Calculated properties

Task: estimate the GGA-PBEsol result for C2 K2 Mg1 O6 (R-3m, no. 166).
Answer: volume of the conventional unit cell (hexagonal axes) 395.6 Å³ and number of formula units Z 3

Task: estimate the GGA-PBEsol result for Ba3SiSe (Imma).
Answer: conventional cell volume (Z = 4) 831.2 Å³